DFT results

| Crystal | Space group | Theory | Remark | Result |
|---|---|---|---|---|
| La2Pt2Cd | P4/mbm, No. 127 | DFT (PBE) | - | unit-cell volume 250.6 Å³; number of atoms in the cell 10 |
| In3P2As | Imm2, No. 44 | DFT (PBEsol) | - | unit-cell volume 315.6 Å³; number of atoms in the cell 12 |
| ScTi2Cr3 | P4/mmm, No. 123 | DFT (PBEsol) | doubtful | unit-cell volume (Z = 1) 89.90 Å³ |
| AcSnI | C2/m, No. 12 | r²SCAN+rVV10 | - | unit-cell volume (Z = 4) 476.0 Å³ |
| Y4RuAs3 | Pm-3m, No. 221 | DFT (r2SCAN) | - | unit-cell volume 195.3 Å³; number of formula units Z 1 |
| GeBiSbSe4 | I-4m2, No. 119 | DFT (PBEsol) | - | unit-cell volume 364.7 Å³; number of atoms in the cell 14 |
| Cd3Hg2S3Te2 | I-4m2, No. 119 | hybrid DFT (HSE06) | - | unit-cell volume 586.4 Å³; number of atoms in the cell 20 |
| YFe3Co2 | P6/mmm | DFT (r2SCAN) | - | unit-cell volume 86.76 Å³; number of formula units Z 1; volume per atom 14.46 Å³ |
| SrMnCr2S6 | C2/m, No. 12 | DFT (PBE) | - | unit-cell volume (Z = 2) 430.4 Å³ |
| Ga2Al2Se5S | Cm, No. 8 | DFT (PBEsol) | - | unit-cell volume (20 atoms) 429.7 Å³; volume per atom 21.49 Å³ |
| MnPdAuZn | I-4m2, No. 119 | DFT (r2SCAN) | - | unit-cell volume (Z = 2) 120.7 Å³ |
| Nb | Fd-3m | DFT (PBEsol) | - | unit-cell volume 437.7 Å³; number of atoms in the cell 24; volume per atom 18.24 Å³ |
| Zr2TiSiO8 | I-4m2, No. 119 | rigid-ion Morse (force field) | - | unit-cell volume 279.3 Å³; number of atoms in the cell 24 |
| La2Th3O9 | I-4m2, No. 119 | hybrid DFT (HSE06) | - | unit-cell volume 445.5 Å³; number of formula units Z 2; volume per atom 15.91 Å³ |
| RbKCoO3 | Ama2, No. 40 | r²SCAN+U | - | unit-cell volume 453.6 Å³; number of atoms in the cell 24 |
| NbCoRuPt | Pmmm, No. 47 | DFT (r2SCAN) | - | unit-cell volume (Z = 1) 56.92 Å³ |
| Pb2Zr2N3Cl3 | Pmm2 | DFT (PBE) | - | unit-cell volume (10 atoms) 211.4 Å³ |
| Ag12Al11AsSe12S12 | P1, No. 1 | r²SCANh | - | unit-cell volume (48 atoms) 1106 Å³ |
| Ga2MoO6 | P-1 | r²SCAN+U | - | unit-cell volume 196.9 Å³; number of atoms in the cell 18 |
| Na2AlH5 | P4/mmm, No. 123 | DFT (LDA) | - | unit-cell volume (Z = 1) 90.57 Å³ |
| Ga2Al2PSb3 | Cm, No. 8 | DFT (r2SCAN) | - | unit-cell volume 432.4 Å³; number of atoms in the cell 16 |
| diamond (carbon) | - | DFT (r2SCAN) | - | unit-cell volume (8 atoms) 45.19 Å³; volume per atom 5.649 Å³ |
| Hg2Zn3S5 | R3m, No. 160 | hybrid DFT (HSE06) | - | unit-cell volume (hexagonal axes) 668.0 Å³; number of formula units Z 3; volume per atom 22.27 Å³ |
| CaCdSe2 | P-4m2, No. 115 | r²SCAN+rVV10 | - | unit-cell volume (Z = 1) 126.1 Å³ |
| TiTa5C3 | R3, No. 146 | SevenNet-0 (machine-learned potential) | - | unit-cell volume (hexagonal axes) 375.0 Å³; number of atoms in the cell 27 |
| HfTi2Al4 | I4/mmm, No. 139 | PET-OMAD-S (machine-learned potential) | - | unit-cell volume 233.9 Å³; number of atoms in the cell 14 |
| tin sesquiselenide | C2/m, No. 12 | r²SCAN+rVV10 | - | unit-cell volume (Z = 4) 537.2 Å³ |
| MgZn2-type YRe2 | - | DFT (PBE) | - | unit-cell volume 225.1 Å³; number of formula units Z 4 |
| EuH2B2O3 | P21, No. 4 | DFT (r2SCAN) | - | unit-cell volume 150.9 Å³; number of formula units Z 2 |
| LaAlTe2 | Pm, No. 6 | DFT (r2SCAN) | - | unit-cell volume (4 atoms) 119.1 Å³; volume per atom 29.78 Å³ |
| In2GeO2 | I4/mmm, No. 139 | MACE-MPA-0 (machine-learned potential) | - | unit-cell volume (Z = 2) 167.5 Å³; volume per atom 16.75 Å³ |
| TiVInC | P-6m2, No. 187 | vdW-DF3-opt2 | - | unit-cell volume 112.1 Å³; number of atoms in the cell 8; volume per atom 14.02 Å³ |